First-principles data

At the r2SCAN level, Al₃Ac₂Si (space group Pmm2) shows a cell volume V (Z = 1) of 159.4 Å³ and a volume per atom of 26.57 Å³.
According to PBEsol, PdBaTe₂O₆ (space group C2/c) has a cell volume V (Z = 4) of 713.5 Å³.
According to r²SCAN+rVV10, Zn₂TeSe (space group Pna2₁) has a volume of the conventional unit cell of 402.7 Å³, a number of atoms in the cell of 16 and a volume per atom of 25.17 Å³.
At the r2SCAN level, Cu₂HfZr₃ (space group P4/mmm) shows a unit-cell volume (6 atoms) of 114.4 Å³.
According to GFN1-xTB (tight binding), Pb₂SeTe (space group P4/nmm) has a volume of the conventional unit cell of 225.0 Å³ and a number of atoms in the cell of 8.
According to r2SCAN, TiHf₂Mg₂ (space group I4/mmm) has a unit-cell volume (Z = 2) of 212.4 Å³ and a volume per atom of 21.24 Å³.
At the MACE-MPA-0 (machine-learned potential) level, W2TeO9 (space group P-3m1) shows a unit cell volume (12 atoms) of 170.5 Å³.
At the r²SCAN+rVV10 level, ZnCu₂SiTeS₃ (space group Cm) shows a conventional cell volume of 313.1 Å³ and a number of atoms in the cell of 16.
At the rigid-ion Morse (force field) level, MgSrO₂ (space group Pnma) shows a unit cell volume of 214.2 Å³ and a number of formula units Z of 4.
According to r2SCAN, InAuPdLa (space group R3m) has a unit cell volume (hexagonal axes) of 278.4 Å³ and a number of atoms in the cell of 12.
According to r2SCAN, Ta₂BaNaO₆ (space group P4/mmm) has a conventional cell volume of 130.3 Å³ and a number of atoms in the cell of 10.
According to MACE-MPA-0 (machine-learned potential), Si₄C₃Sn (space group Cm) has a cell volume V (16 atoms) of 228.2 Å³.
At the PBEsol level, AgLiF₂ (space group I-42d) shows a cell volume V of 198.8 Å³ and a number of formula units Z of 4.
According to r2SCAN, cubic spinel Zn2GeO4 (space group Fd-3m) has a volume of the conventional unit cell (56 atoms) of 577.7 Å³.
At the LDA level, Al₂Se₃ (dialuminum triselenide) (space group R-3m) shows a unit cell volume (hexagonal axes) of 310.4 Å³ and a number of formula units Z of 3.
According to r2SCAN, Ga₃AuAg₄ (space group I4/mmm) has a unit cell volume (16 atoms) of 271.4 Å³.
At the r2SCAN level, AlZn₂AgSe₄ (space group I-42m) shows a volume of the unit cell (Z = 2) of 378.6 Å³.
At the PBEsol level, ScSH (space group P-6m2) shows a unit cell volume (3 atoms) of 35.94 Å³ and a volume per atom of 11.98 Å³.
At the PBEsol level, ScPdLiAl (space group I-4m2) shows a unit cell volume of 125.4 Å³ and a number of atoms in the cell of 8.
According to r2SCAN, GaZnCuMn (space group F-43m) has a cell volume of 216.2 Å³ and a number of formula units Z of 4.
According to r2SCAN, CuY (space group Pm-3m) has a unit-cell volume (2 atoms) of 41.54 Å³.
According to r²SCAN+U, FeKRb₂F₆ (space group I4/m) has a cell volume of 347.6 Å³, a number of atoms in the cell of 20 and a volume per atom of 17.38 Å³.
At the rSCAN level, Na₂Se (disodium selenide) (space group P-3m1) shows a volume of the unit cell (3 atoms) of 93.07 Å³ and a volume per atom of 31.02 Å³.
At the r2SCAN level, AgPb2Nb3O10 (space group P3m1) shows a cell volume of 891.5 Å³ and a number of atoms in the cell of 64.
According to PET-MAD-S 1.6+D3(BJ) (machine-learned potential), Cs2TiCl6 (space group Fm-3m) has a volume of the unit cell (Z = 4) of 1052 Å³ and a volume per atom of 29.22 Å³.
At the revTPSS level, Pt₂Er Laves phase shows a unit-cell volume of 432.2 Å³, a number of atoms in the cell of 24 and a volume per atom of 18.01 Å³.
At the PBE level, VSi (space group Cmmm) shows a unit cell volume (Z = 2) of 52.00 Å³ and a volume per atom of 13.00 Å³.
At the MACE-MPA-0+D3(BJ) (machine-learned potential) level, Sb₂Se₂S (space group Pnma) shows a conventional cell volume of 529.5 Å³ and a number of formula units Z of 4.
At the PBEsol level, GaAlSb2 (space group P3m1) shows a cell volume V (4 atoms) of 115.7 Å³.
At the MACE-MPA-0 (machine-learned potential) level, Ti₂Nb₂GeSi (space group P4mm) shows a conventional cell volume of 95.37 Å³ and a number of formula units Z of 1.
According to PBE, PtGd (space group Pnma) has a conventional cell volume (8 atoms) of 183.5 Å³.
At the r2SCAN level, Mg3Ga3Al (space group Imm2) shows a unit cell volume (14 atoms) of 260.4 Å³ and a volume per atom of 18.60 Å³.